HfP₂Rh₂Zr (space group R3m, rhombohedral)
functional: r2SCAN meta-GGA
density ρ: 8.508 g cm⁻³
average nearest-neighbor distance: 2.559 angstrom
lattice parameter a: 4.201 angstrom
c: 20.59 angstrom
average of the 4 shortest interatomic distances from the P site: 2.573 angstrom

La₂Li₃MgPd₄ (space group C222, orthorhombic)
functional: PET-MAD-S 1.6 (machine-learned potential)
bulk modulus K: 59 GPa

Ca₂Ge₂RhRu (space group P4̄m2, tetragonal)
functional: PET-OMat-S (machine-learned potential)
lowest Γ-point phonon frequency excluding acoustic modes (imaginary reported as negative): 130.2 cm⁻¹

NaSi (space group C2/c, monoclinic), missing Si atom, site 8f at 0.06 0.2 0.69, in the growth that favours it most
functional: r2SCAN with HSE06 band edges
formation energy for E_F in the middle of the band gap: 1.12 eV

NbPd₁₄Ti (space group P4/mmm, tetragonal)
functional: r2SCAN meta-GGA
average volume per atom: 15.0 Å3/atom

half-Heusler ErAuSn (space group F-43m)
functional: r2SCAN meta-GGA
1D u_rms(Er) at 298 K: 0.078 angstrom
1D u_rms(Au) at 298 K: 0.083 angstrom
1D u_rms(Sn) at 298 K: 0.077 angstrom

Cs₂MoO₂S₂ (space group C2/c, monoclinic), -2.4% biaxial strain in the (001) plane
functional: DFT (PBEsol)
remark: without LO-TO splitting
highest optical phonon frequency at Γ: 872 cm⁻¹

β-Ga₂O₃, Li-Li pair (Li_Ga–Li_Ga)
functional: r2SCAN meta-GGA
remark: Li_Ga–Li_Ga(-4) may not be converged
(−3/−4) thermodynamic transition level above the valence band edge: 2.09 eV

Li₃Pa₂RhSe₆ (space group C2/m, monoclinic)
functional: r2SCAN meta-GGA
DOS at the Fermi level (SOC included): 0.37 per eV per atom

AlCaLuSi₂ (space group Pnma, orthorhombic)
functional: r2SCAN meta-GGA
density ρ: 4.96 g cm⁻³
decomposition energy (negative if stable): 42 meV/atom
cohesive energy: 4.45 eV per atom
DOS at the Fermi level: 0.23 per eV per atom

ordered CdTe₀.₂S₀.₈ (space group R3m, rhombohedral), at 300 K
functional: r2SCAN+rVV10
median mean free path (MFP) of heat-conducting phonons: 28 nm
median group velocity v_g of the heat carriers: 1.5 km/s
median relaxation time of heat-carrying phonons: 19 ps

MnO₄Pd, 2D form
functional: r2SCAN+rVV10
E_vac − E_CBM: 6.59 eV